Calculated properties

When Ca(SCN)$_2$·2H$_2$O (Pnma, orthorhombic) is calculated with r²SCAN+rVV10, the field gradient Vzz (Ca) is -2.58 ×10²¹ V/m², the field gradient's asymmetry (Ca) is 0.65, the quadrupole coupling size (Ca) is 2.54 MHz, the highest NQR line (Ca) is 0.520 MHz, the field gradient Vzz (O) is -13.6 ×10²¹ V/m² and the field gradient's asymmetry (O) is 0.80.
When RbTlSiSe$_2$S (C2/m, monoclinic) is calculated with r²SCAN+rVV10, the bulk modulus is 18 GPa.
We ran r²SCAN + SOC on the barium magnesium gallium phosphide Ba$_2$MgGa$_2$P$_4$ (C2/m, monoclinic) (remark: The undoped crystal's own electrons and holes change the coefficient by 10 μV/K or more up to 10¹⁹ per cm³ at 600 K and up to 10²⁰ at 900 K, and the second set's often at heavier doping and lower temperature too. Those values, of which some even have their sign reversed, hang on the gap, and on giving electrons and holes the same relaxation time. r2SCAN usually makes a gap too narrow. HSE06 gives these bands a gap of 0.91 eV) and found that its undoped Seebeck coefficient (third, 300 K) is -354 μV/K, its undoped Seebeck coefficient (third, 600 K) is -192 μV/K and its undoped Seebeck coefficient (third, 900 K) is -122 μV/K.
When the scandium indium sulfide ScInS$_2$ (R$\bar{3}$m, rhombohedral) is calculated with r²SCAN+rVV10, harmonic, the lowest optical phonon at Γ (negative if imaginary) by r2SCAN is 45 cm⁻¹, the highest phonon at Γ without the LO shift by r2SCAN is 319 cm⁻¹, the lowest phonon among the waves that double the cell (negative if imaginary) by r2SCAN is -30 cm⁻¹, the most imaginary phonon (negative, or 0 if there is none) by r2SCAN is -30 cm⁻¹ and the top of the phonon spectrum by r2SCAN is 368 cm⁻¹.
We ran r²SCAN+U on CoGaRhO4 (P4122) and found that its energy above hull is 0.0 meV/atom and its density is 6.53 g/cm³.
When BaYCuSe3 (Cmcm) is calculated with r²SCAN+rVV10, the density is 5.73 g/cm³, the energy above competing phases is -60 meV/atom and the cohesive energy is 4.99 eV/atom.
When pyrochlore Lu$_2$Mn$_2$O$_7$ (at a temperature of 600 K) is calculated with r²SCAN+U, the frequency below which heat is carried (50%) is 63 cm-1 and the frequency below which heat is carried (90%) is 360 cm-1.
When HfAu$_3$ intermetallic (Pmmn, orthorhombic) is calculated with r²SCAN, the volume is 18.0 Å³/atom.
When Y on Cs's site in Cs3Y(PO4)2 (P21) (site 2a at 0.33 0.6 0.96, in the growth that favours it most) is calculated with r²SCAN with HSE06 band edges (remark: further charges may be stable), the formation energy with Fermi level at valence band top (charge +2) is -4.79 eV, the formation energy with Fermi level at valence band top (charge +1) is 0.06 eV and the formation energy with Fermi level at valence band top (charge 0) is 5.43 eV.
We ran HSE on SrZrGe$_2$O$_7$ (C2, monoclinic) and found that its computed band gap is 5.81 eV.
When CrRu$_8$ intermetallic (I4/mmm, tetragonal) is calculated with HSE, the lowest optical phonon at the zone centre (negative if imaginary) is 104.6 cm⁻¹.
We ran r²SCAN on Zr$_8$Rh$_2$CuAg intermetallic (Pmma, orthorhombic) (periodic 2/2 multilayer) and found that its density of states within about 0.4 eV of the Fermi level is 0.615 states/eV per atom.
We ran r²SCAN+rVV10 with HSE06 band edges on ZrNBr on In2Se3-oct (remark: this method failed a lab check: barrier for holes) and found that its hole barrier from the lower sheet into the upper is 0.115 eV.
We ran r²SCAN on CoPt$_3$Cu$_2$ intermetallic (Cmmm, orthorhombic) and found that its electrons per atom (filled shells, Co 3d) is 7.6, its band centre from the Fermi level (filled shells, Co 3d) is -2.81 eV, its electrons per atom (filled shells, Pt 5d) is 9.1, its band centre from the Fermi level (filled shells, Pt 5d) is -3.34 eV, its electrons per atom (filled shells, Cu 3d) is 9.7 and its band centre from the Fermi level (filled shells, Cu 3d) is -2.46 eV.
We ran PET-MAD-S 1.6 (machine-learned potential) on Nb$_2$RhAl$_3$ intermetallic (P6$_3$/mmc, hexagonal) and found that its shear modulus (Hill average) is 102.8 GPa, its Young's modulus (Hill average) is 255.1 GPa, its elastic constant C11 is 287.3 GPa, its elastic constant C12 is 74.65 GPa, its elastic constant C13 is 112.2 GPa and its elastic constant C33 is 311.1 GPa.
When a neutral He interstitial in Ca2AuGa (Fm-3m) (32-atom cell, from the pure elements) is calculated with r²SCAN, the formation energy is 1.73 eV.
When TiC$_5$H$_5$Cl$_3$ (P2$_1$/m, monoclinic) is calculated with HSE, the computed band gap is 3.77 eV.
We ran r²SCAN + SOC on the lanthanum palladium nitride La$_2$PdN$_2$ (I4/mmm, tetragonal) and found that its valence spin splitting is 0.00 meV, its valence spin splitting coefficient α is 0.00 eV Å, its conduction spin splitting is 0.00 meV and its conduction spin splitting coefficient α is 0.00 eV Å.
When the yttrium lutetium copper telluride YLuCu$_2$Te$_4$ (P2/m, monoclinic) is calculated with optB88-vdW (remark: without LO-TO splitting), the highest zone-center phonon is 179 cm-1.
When C2H6Cl5SeTa (Cmc21) (+1.12% shear strain between [001] and [100]) is calculated with PBE0 (remark: doubtful: the cell may not be fully relaxed), the computed band gap is 3.97 eV.
When Rb$_3$LiPb$_4$ intermetallic (Cmcm, orthorhombic) is calculated with r²SCAN, the nearest neighbours (Li–Pb) is 2.97 Å, the nearest neighbours (Pb–Pb) is 3.05 Å and the nearest neighbours (Rb–Pb) is 3.67 Å.
We ran r²SCAN + SOC on V2CrMn (F-43m) and found that its spin magnetisation is 0.09 T.
When V$_{\mathrm{Sr}}^{0}$ in Cs$_2$SrMgBi$_2$ intermetallic (P$\bar{4}$m2, tetragonal) (24-site supercell) is calculated with r²SCAN, the net spin moment of the cell is 2 μB and the largest spin moment on one atom is 0.259 μB.
We ran r²SCAN on Hf3Ru4Al (Pmmm) and found that its shear modulus is 106 GPa, its Young's modulus is 272 GPa, its Poisson ratio is 0.29, its density is 12.6 g/cm³, its hydrostatic bulk modulus is 212 GPa and its universal anisotropy index is 0.21.